Simulation summary

r2SCAN predicts that tetragonal AgZnIn₄ [#123] has a N(E_F) of 0.36 per eV per atom.

r2SCAN predicts that trigonal AgAuTa₂S₄ [#164] has a N(E_F) of 0.12 per eV per atom.

r2SCAN gives tetragonal Y₅Pd₄Al [#123] a N(E_F) of 0.54 per eV per atom.

r2SCAN gives tetragonal Ti₈FeAg₃ [#123] a N(E_F) of 0.52 per eV per atom.

r2SCAN predicts that monoclinic Li₄Ba₃Sn₈ [#12] has a N(E_F) of 0.14 per eV per atom.

r2SCAN predicts that rhombohedral Zr₃TiNb₃N₈ [#166] has a N(E_F) of 0.42 per eV per atom.

r2SCAN predicts that BaSrRuO4 [I4mm] has a N(E_F) of 0.25 per eV per atom.

r2SCAN+rVV10 predicts that orthorhombic Ba₇Al₄Sb₉ [#59] has a N(E_F) of 0.026 per eV per atom.

r2SCAN predicts that monoclinic La₂CuGe₂ [#12] has a N(E_F) of 0.23 per eV per atom.

r2SCAN gives monoclinic Y₅GaS₅ [#12] a N(E_F) of 0.13 per eV per atom.

r2SCAN gives orthorhombic Cu₂Ag₄Au₅ [#55] a N(E_F) of 0.25 per eV per atom.

r2SCAN gives monoclinic Ag₂Pt₃Se₈ [#12] a N(E_F) of 0.44 per eV per atom.

r2SCAN predicts that monoclinic Sc₈C₂O [#12] has a N(E_F) of 0.43 per eV per atom.

r2SCAN predicts that Fe7CoN2 [Fm-3m] has a N(E_F) of 0.69 per eV per atom.

r2SCAN predicts that orthorhombic Y₂Fe₅Al₅ [#47] has a N(E_F) of 0.53 per eV per atom.

r2SCAN+rVV10 predicts that monoclinic TiSnSe₄ [#12] has a N(E_F) of 0.25 per eV per atom.

r2SCAN predicts that orthorhombic NbFeSi [#63] has a N(E_F) of 0.47 per eV per atom.

r2SCAN gives hexagonal Mn₄AlSiC₂ [#187] a N(E_F) of 0.40 per eV per atom.

r2SCAN gives tetragonal HfIn₃ [#139] a N(E_F) of 0.30 per eV per atom.

r2SCAN gives cubic LaScIr₄ [#216] a N(E_F) of 0.47 per eV per atom.

r2SCAN predicts that orthorhombic Sm₂Co₅B₂ [#63] has a N(E_F) of 0.56 per eV per atom.

r2SCAN gives tetragonal Sr₄Mg₃In [#123] a N(E_F) of 0.79 per eV per atom.

r2SCAN gives orthorhombic SrIrIn₂ [#63] a N(E_F) of 0.49 per eV per atom.

r2SCAN predicts that tetragonal Ti₃Ru₂Rh [#123] has a N(E_F) of 0.52 per eV per atom.

r2SCAN predicts that BaLaPd4Sn2 [P-6m2] has a N(E_F) of 0.62 per eV per atom.

r2SCAN predicts that orthorhombic Rh₅Ga₂Si [#55] has a N(E_F) of 0.42 per eV per atom.

r2SCAN predicts that monoclinic Sc₂HfZn₈ [#12] has a N(E_F) of 0.43 per eV per atom.

r2SCAN+rVV10 gives orthorhombic BaAg₂AsTe₄ [#23] a N(E_F) of 0.42 per eV per atom.

r2SCAN predicts that hexagonal Nb₄GeC₂P [#187] has a N(E_F) of 0.35 per eV per atom.

r2SCAN predicts that cubic VCo₂Cu [#225] has a N(E_F) of 0.57 per eV per atom.

r2SCAN gives tetragonal Zr₂TaRh [#123] a N(E_F) of 0.76 per eV per atom.

r2SCAN predicts that Ca3Ni2In7 [Cmmm] has a N(E_F) of 0.43 per eV per atom.